Calculated properties

formula & symmetry & theory & result & expt. \\
\hline
BiNi2InO6 & #146 & r2SCAN+U & C_v(50 K) 26 J/(mol K); C_v(100 K) 77 J/(mol K); C_v(200 K) 157 J/(mol K); C_v(298 K) 197 J/(mol K); C_v(600 K) 234 J/(mol K); C_v(1000 K) 244 J/(mol K) & - \\
szmikite (MnSO4·H2O) & - & r2SCAN+U & vibrational entropy S_vib at T = 50 K 13.5 J/(mol K); vibrational entropy S_vib at T = 100 K 42.3 J/(mol K); vibrational entropy S_vib at T = 200 K 98.1 J/(mol K); vibrational entropy S_vib at T = 298 K 144.0 J/(mol K); vibrational entropy S_vib at T = 600 K 252.0 J/(mol K); vibrational entropy S_vib at T = 1000 K 346.5 J/(mol K) & standard entropy = 156 J/(mol K) for MnSO4(H2O)1 (monoclinic, 298 K) \\
PaAs2 & #129 & DFT (r2SCAN) & distance to the convex hull 0.0 meV/atom; cohesive energy E_c 5.10 eV/atom; density of states at the Fermi energy 0.61 per eV per atom; bare electronic specific heat coefficient γ 4.29 mJ/(mol K²); crystallographic density D_x 9.65 g/cm3; formation energy E_f calculated with spin–orbit coupling (SOC) -1.086 eV/atom & - \\
GaMo3Te3 & #176 & r2SCAN+rVV10 & distance to the convex hull 83 meV/atom; cohesive energy E_c 4.29 eV/atom; density of states at the Fermi energy 0.07 per eV per atom; bare electronic specific heat coefficient γ 1.26 mJ/(mol K²); crystallographic density D_x 7.30 g/cm3; formation energy E_f calculated with spin–orbit coupling (SOC) -0.200 eV/atom & - \\
V2Fe3Ni3 & Pmmm & DFT (r2SCAN) & distance to the convex hull 46 meV/atom; cohesive energy E_c 4.78 eV/atom; density of states at the Fermi energy 0.54 per eV per atom; bare electronic specific heat coefficient γ 10.08 mJ/(mol K²); crystallographic density D_x 8.08 g/cm3 & - \\
Tl3PbPu2Te6 & #12 & r2SCAN+rVV10 & distance to the convex hull 11 meV/atom; cohesive energy E_c 3.53 eV/atom; density of states at the Fermi energy 0.35 per eV per atom; bare electronic specific heat coefficient γ 9.8 mJ/(mol K²); crystallographic density D_x 8.15 g/cm3; formation energy E_f calculated with spin–orbit coupling (SOC) -0.770 eV/atom & - \\
stannite Cu2HgGeTe4 & #121 & DFT-PBEsol & lowest optical phonon frequency at Γ (imaginary shown as negative) 35.02 cm⁻¹; average linear CTE at 300 K 7.796 10⁻⁶/K; average Grüneisen parameter at 300 K 0.895; heat capacity C_p at 300 K 194.08 J/(mol K); 298.15 K entropy 348.24 J/(mol K) & - \\
Sr4BiNTe & #107 & r2SCAN+rVV10 & vibrational entropy S_vib at T = 50 K 51.1 J/(mol K); vibrational entropy S_vib at T = 100 K 126.7 J/(mol K); vibrational entropy S_vib at T = 200 K 227.5 J/(mol K); vibrational entropy S_vib at T = 298 K 292.6 J/(mol K); vibrational entropy S_vib at T = 600 K 410.9 J/(mol K); vibrational entropy S_vib at T = 1000 K 499.8 J/(mol K) & - \\